Formula, Space group, Case, Theory, Remark, Result, expt.
Pd2InF8, "C2/m, No. 12", -, HISS, -, average DOS within approximately ±0.4 eV of the Fermi level 0.103 states/eV per atom, -
Y6SbS4, Cmcm, -, r2SCAN meta-GGA, -, Y 4d projected DOS at the Fermi level (states/eV per Y atom) 0.87; Sb 5s projected DOS at the Fermi level (states/eV per Sb atom) 0.010; Sb 5p projected DOS at the Fermi level (states/eV per Sb atom) 0.070; S 3p projected DOS at the Fermi level (states/eV per S atom) 0.079, -
Zn3GaRhO6, R3m, electrons, HSE06+SOC, -, max. power factor/τ (T = 300 K) 2.4 ×10¹⁰ W/(m K² s); max. power factor/τ (T = 600 K) 6.3 ×10¹⁰ W/(m K² s); max. power factor/τ (T = 900 K) 10 ×10¹⁰ W/(m K² s), -
MnPS3, "C2/m, No. 12", on the r2SCAN+rVV10 structure, B3LYP, -, theoretical band gap 3.19 eV, optical gap = 3.0 eV (monoclinic)
ordered W0.75Mo0.25Se2, "P-6m2, No. 187", -, r2SCAN+rVV10, -, shear modulus G 37.2 GPa; Young modulus 90.0 GPa; transverse contraction ratio 0.21; ρ 8.57 g/cm³; hydrostatic bulk modulus 39.0 GPa; universal elastic anisotropy index 4.4, -
Ba3Sn4Ge2, Pnma, (001) surface, r2SCAN meta-GGA, -, surface formation energy 0.40 J m-2, -
orthorhombic LiGaSe2, -, -, G₀W₀@r2SCAN, -, "theoretical direct–fundamental quasiparticle gap difference (G₀W₀, electron–hole interaction neglected) 0.00 eV", -
Pd5AuSn3, "P63/mcm, No. 193", at 5 GPa, r2SCAN meta-GGA, -, ΔV/V -3.082 %, -
Ti3PdO, "I4/mcm, No. 140", -, r2SCAN meta-GGA, -, formation energy from the elements -1.41 eV per atom, -
CaRhSb, "Pnma, No. 62", 121Sb Mössbauer spectrum, r2SCAN meta-GGA, -, Sb isomer shift δ (vs. InSb) 1.81 mm/s; nuclear quadrupole coupling constant of antimony -4.70 mm/s; electric field gradient (EFG) Vzz at antimony nuclei 10.7 ×10²¹ V/m²; quadrupole asymmetry parameter for antimony 0.09, -
ordered In0.2Ga0.8Sb, "R3m, No. 160", -, GGA-PBEsol, doubtful, c-axis phonon thermal conductivity κph at T = 300 K 10.28 W/(m K), "In0.2Ga0.8Sb (alloy, F-43m): thermal conductivity = 0.068 W/(cm K) (polycrystal, 300 K)"
tetragonal Cu2HgGeS4(103)/monoclinic ScAl3N4(010) [wurtzite (11-20)] interface, -, -, r2SCAN+rVV10, -, separation work 1.02 J m-2; shortest interatomic distance across the interface 1.79 Å; dipole-induced potential shift at the interface 1.35 eV, -
Cu6Zn7Al4Se16, "I-43m, No. 217", -, r2SCAN meta-GGA, -, shear modulus G 28 GPa; Young modulus 75 GPa, -
Sn2WO5, "P21/c, No. 14", -, r2SCAN+rVV10, -, average self-force constant of Sn 150 N/m; average self-force constant of W 724 N/m; average self-force constant of O 224 N/m, -
Co2AlSi (110) surface, "Fm-3m, No. 225", Co2AlSi termination above Co2AlSi, r2SCAN meta-GGA, -, outward displacement of the outermost Co atoms relative to the slab centre -0.05 Å; outward displacement of the outermost Al atoms relative to the slab centre 0.15 Å; outward displacement of the outermost Si atoms relative to the slab centre -0.05 Å, -
K2Cr4O13, Pc, -, r2SCAN meta-GGA, -, energy above the hull (EAH) 22 meV/atom; cohesive energy Ec 4.64 eV per atom; ρ 2.72 g/cm³, "density = 2.66 g/cm³ (X-ray density, X-ray diffraction)"